ordered GaSe₀.₅S₀.₅ in #62; r²SCAN+D4; unit cell volume: 372.3 Å³; number of atoms in the cell: 16